AgSbTe2 (space group R-3m)
functional: r2SCAN+rVV10
energy above the convex hull: 11 meV/atom
cohesion energy: 2.84 eV per atom
electronic DOS g(E_F): 0.25 per eV per atom
Sommerfeld constant without mass enhancement: 2.32 mJ/(mol K²)
ρ_calc: 7.24 g cm⁻³
formation energy E_f calculated with spin–orbit coupling (SOC): -0.091 eV per atom
experimental value: AgSbTe2 (Fm-3m): density 7.12 g/cm³ (X-ray density), formation enthalpy -44.5 kJ/mol (298 K, EMF)

Ru-Ta-Al compound Ru₂TaAl (space group No. 123)
functional: r2SCAN meta-GGA
energy above the convex hull: 77 meV/atom
cohesion energy: 6.79 eV per atom
electronic DOS g(E_F): 0.09 per eV per atom
Sommerfeld constant without mass enhancement: 0.80 mJ/(mol K²)
ρ_calc: 11.74 g cm⁻³
formation energy E_f calculated with spin–orbit coupling (SOC): -0.760 eV per atom

Y-Mg compound Y₃Mg₈ (space group No. 166)
functional: r2SCAN meta-GGA
energy above the convex hull: 23 meV/atom
cohesion energy: 2.44 eV per atom
electronic DOS g(E_F): 0.50 per eV per atom
Sommerfeld constant without mass enhancement: 12.9 mJ/(mol K²)
ρ_calc: 2.79 g cm⁻³

ordered Au₃In₀.₅Al₁.₅ (space group No. 11)
functional: r2SCAN meta-GGA
energy above the convex hull: 61 meV/atom
cohesion energy: 3.65 eV per atom
electronic DOS g(E_F): 0.27 per eV per atom
Sommerfeld constant without mass enhancement: 3.20 mJ/(mol K²)
ρ_calc: 12.39 g cm⁻³
formation energy E_f calculated with spin–orbit coupling (SOC): -0.292 eV per atom

Sr-Fe-Ga compound SrFe₂Ga₉ (space group No. 191)
functional: r2SCAN meta-GGA
energy above the convex hull: 53 meV/atom
cohesion energy: 3.26 eV per atom
electronic DOS g(E_F): 0.13 per eV per atom
Sommerfeld constant without mass enhancement: 3.6 mJ/(mol K²)
ρ_calc: 6.63 g cm⁻³

Ba-Pt-In compound Ba₁₂Pt₅In (space group No. 12)
functional: r2SCAN+rVV10
energy above the convex hull: 53 meV/atom
cohesion energy: 3.91 eV per atom
electronic DOS g(E_F): 0.57 per eV per atom
Sommerfeld constant without mass enhancement: 24.3 mJ/(mol K²)
ρ_calc: 5.42 g cm⁻³
formation energy E_f calculated with spin–orbit coupling (SOC): -0.537 eV per atom

Zr-Rh-Pt compound ZrRhPt₆ (space group No. 123)
functional: r2SCAN meta-GGA
energy above the convex hull: 58 meV/atom
cohesion energy: 6.19 eV per atom
electronic DOS g(E_F): 0.88 per eV per atom
Sommerfeld constant without mass enhancement: 16.72 mJ/(mol K²)
ρ_calc: 18.07 g cm⁻³
formation energy E_f calculated with spin–orbit coupling (SOC): -0.514 eV per atom

Ni6SnSb (space group P4/mmm)
functional: r2SCAN meta-GGA
energy above the convex hull: 13 meV/atom
cohesion energy: 4.33 eV per atom
electronic DOS g(E_F): 0.45 per eV per atom
Sommerfeld constant without mass enhancement: 8.40 mJ/(mol K²)
ρ_calc: 9.81 g cm⁻³
formation energy E_f calculated with spin–orbit coupling (SOC): -0.116 eV per atom